Calculated properties

Q: What does r²SCAN give for Mn2Zr2CSn2 (space group I4/mmm, no. 139) (remark: doubtful)?
A: The orbital magnetic moment of the most magnetic element is 0.004 μ_B.